Computed values

r²SCAN predicts that CdSnSb2 (I-42d) has a volume of the unit cell (Z = 4) of 559.9 Å³. LDA gives orthorhombic La2TeSeCl2 (Pmm2, No. 25) a unit cell volume of 197.5 Å³ and a number of formula units Z of 1. r²SCAN predicts that Ga2Al3Sb4P (Cm) has a unit cell volume of 545.9 Å³, a number of formula units Z of 2 and a volume per atom of 27.30 Å³. r2SCAN+rVV10 predicts that NbMoCo2Si2 (Pmn21) has a unit cell volume of 152.2 Å³ and a number of formula units Z of 2. PET-MAD-S 1.6 (machine-learned potential) predicts that hexagonal NaBeP (P-6m2, No. 187) has a cell volume V (3 atoms) of 51.86 Å³ and a volume per atom of 17.29 Å³. r2SCAN+U+rVV10 predicts that Ni3MnCl8 (R-3m) has a cell volume V (hexagonal axes) of 744.8 Å³, a number of formula units Z of 3 and a volume per atom of 20.69 Å³. PBE predicts that rhombohedral ordered Mg0.5Zn0.5O (R-3m, No. 166) has a unit cell volume (hexagonal axes, 12 atoms) of 119.3 Å³ and a volume per atom of 9.939 Å³. GFN1-xTB (tight binding) gives In2AsP (P1) a unit cell volume (8 atoms) of 217.9 Å³. r²SCAN predicts that tetragonal TaMo2SnN (P4/nmm, No. 129) has a conventional cell volume (Z = 2) of 155.5 Å³ and a volume per atom of 15.55 Å³. r²SCAN predicts that triclinic RbKC2 (P-1, No. 2) has a conventional cell volume of 441.1 Å³ and a number of formula units Z of 4. r²SCAN predicts that monoclinic ScZrFeSi2 (C2/m, No. 12) has a cell volume (Z = 4) of 318.8 Å³. PET-OMat-S (machine-learned potential) predicts that hexagonal Mg4As2Te (P-6m2, No. 187) has a unit-cell volume (Z = 1) of 213.1 Å³.